Simulation summary

According to r2SCAN meta-GGA, Al2Cu2PdIrTi2 (#115) has a mean interband ε2 from 800 to 2500 nm of 23.

At the r2SCAN + SOC level, p-type carriers in bismuth diselenide (#12) (remark: The undoped crystal's own electrons and holes change the coefficient by 10 μV/K or more up to 10¹⁸ per cm³ at 600 K and up to 10¹⁹ at 900 K, and the second set's often at heavier doping and lower temperature too. Those values hang on the gap, and on giving electrons and holes the same relaxation time. r2SCAN usually makes a gap too narrow. HSE06 gives these bands a gap of 0.70 eV) shows a Seebeck coefficient at 300 K (doping 1e+18 per cm³) of 440 μV/K, a Seebeck coefficient at 300 K (doping 1e+19 per cm³) of 250 μV/K, a Seebeck coefficient at 300 K (doping 1e+20 per cm³) of 105 μV/K and a Seebeck coefficient at 300 K (doping 1e+21 per cm³) of 47 μV/K.

At the r2SCAN and r2SCAN+rVV10 level, MgCdSeS (R3m) shows a static dielectric constant of 7.8.

According to r2SCAN+DMFT at 600 K with a fixed double counting, NbVMn6 (P4/mmm) (double counting: fixed, bands: r2scan, kelvin: 600) has a magnetic ions' share of the states at the poorer edge of the gap by DMFT, taken as 0 if there is no gap or a wide band sets it of 0.00 %.

According to r2SCAN meta-GGA, Ta2Fe3S8 (#55) has a field gradient Vzz (Ta) of -13.3 ×10²¹ V/m², a field gradient's asymmetry (Ta) of 0.47, a quadrupole coupling size (Ta) of 1019 MHz and a highest NQR line (Ta) of 213 MHz.

According to r2SCAN meta-GGA, Ni4CoTa2 (#12) has a density of 12.51 g/cm³, an energy above competing phases of 38 meV/atom, a cohesive energy of 5.87 eV/atom and a states at Fermi level of 0.31 per eV per atom.

At the r2SCAN+rVV10 level, BiPbKBr6 (#163) shows a formation energy of -1.14 eV per atom.

At the r2SCAN+rVV10 shifted to the HSE06 gap level, PbAg4Cl6 (#8) shows an onset of direct absorption at 1 per μm of 3.26 eV, a calculated onset above band gap of 0.47 eV, an onset of direct absorption at 10 per μm of 4.40 eV, a direct absorption at 589 nm of 0.00 per μm and an efficiency of an ideal solar cell 0.5 μm thick by direct absorption of 2.5 %.

At the DFT (PBEsol) level, SrSe2 (C2/m) shows a lowest optical phonon at the zone centre (negative if imaginary) of 52.06 cm⁻¹.

According to r2SCAN meta-GGA, ZrCrSc2S6 (#146) has a shear modulus of 28.6 GPa, a Young's modulus of 76.9 GPa, a Poisson ratio of 0.35, a density of 3.44 g/cm³, a hydrostatic bulk modulus of 82.9 GPa and a universal anisotropy index of 0.60.

According to DFT (PBEsol), Pb3SnS3Se (#8) has a density of 7.370 g/cm³, a mean distance to the nearest neighbour of 2.916 Å, a lattice constant a of 13.86 Å, a lattice constant b of 4.178 Å, a lattice constant c of 7.237 Å and a β of the conventional cell of 100.0 °.

At the r2SCAN+rVV10 level, C3H9N9O2 (P21) shows a gap slope with pressure of 9.8 meV/GPa, a calculated gap slope with log volume of -0.17 eV, a calculated least direct gap slope with log volume of 0.34 eV and a hydrostatic bulk modulus of 17.6 GPa.

According to r2SCAN meta-GGA, MnCr5V6 (#71) has a formation energy of -0.02 eV per atom.

According to r2SCAN meta-GGA, monazite-type yttrium phosphate has a mean Bader charge (Y) of 2.36 e, a mean Bader charge (P) of 3.88 e and a mean Bader charge (O) of -1.56 e.

At the r2SCAN meta-GGA level, Ga3PdSr (#63) shows a bulk modulus of 75 GPa.

At the r2SCAN meta-GGA level, SnTcP2O8 (#12) shows a nearest neighbours (P–O) of 1.51 Å, a nearest neighbours (Tc–O) of 1.96 Å and a nearest neighbours (Sn–O) of 2.48 Å.